Computed values

crystal  space group  method  remark  magnetic moment [μB per formula unit]
tetragonal Ga₂In₂Ra  I4/mmm  r2SCAN  -  0.00
trigonal bismuth monosulfide (BiS)  P3̄m1  r2SCAN+rVV10  -  0.00
Li2Ca3Al7  R-3m  PBEsol  -  0.00
orthorhombic Fe₂Na₃O₄  C222₁  r2SCAN  -  1.00
hexagonal FeSc₆S₂  P6̄2m  r2SCAN  -  1.85
tetragonal VNbF₆  I4/mmm  HISS  -  0.00
Cs2K7Ti4HF26  Cm  r2SCAN  -  0.00
trigonal Bi₄Mg₅Ca  P3̄m1  r2SCAN  -  0.00
tetragonal Al₅Ni₂Sc  I4/mmm  r2SCAN  -  0.00
monoclinic Ga₂Cd₂Ag₂Te₃Se₃  C2  r2SCAN  -  0.00
trigonal Y₇Lu₈SbO₂₄  P3̄m1  r2SCAN0  -  0.00
SrSi2-type barium silicide  -  r2SCAN  -  0.00
tetragonal calcium magnesium dioxide (CaMgO₂)  P4/n  r2SCAN  -  0.00
tetragonal cesium trichlorochromate(II) (CsCrCl₃)  I4/mmm  r2SCAN  -  0.00
orthorhombic VMgO₃  Cmcm  AM05  other calculations of this phase find no net moment  1.00
monoclinic MoLuO₄  P2/c  r2SCAN0  -  0.00
monoclinic TaCoTe₂  P2₁/c  r2SCAN+rVV10  -  0.00
tetragonal AuCuBa₂O₄  P4/mmm  LAK  -  0.27
rhombohedral Ta₃LuSr₂O₁₁  R3̄c  HSE06  -  0.00
GaCoF6  R-3  MS0  another spin order may be lower  4.0
tetragonal Cr₄La₂Si₃GeC₂  I4mm  HSE06  another spin order may be lower  7.13
rhombohedral In₂Mg₃Cl₈  R3̄m  r2SCAN+rVV10  -  0.00
triclinic Hf₃CuCa₄O₁₂  P1̄  r2SCAN  the magnetic order is undecided  1.0
Ti3Ru  Immm  r2SCAN  -  0.00